Calculated properties

amorphous hafnium germanium tantalum oxide (Ge/(Hf+Ge+Ta) = 0.22, Ta/(Hf+Ge+Ta) = 0.19) | r2SCAN+rVV10 (remark: a learned potential made the glass) | density d: 7.95 g/cm3
CuMn5(PO4)6 (P1) | r2SCAN+U | main component V_zz of the EFG tensor at Cu: 29.0 ×10²¹ V/m² | Cu quadrupolar asymmetry parameter η_Q: 0.07 | Cu quadrupolar coupling constant C_Q (absolute value): 154 MHz | highest pure quadrupole resonance frequency of copper: 77.2 MHz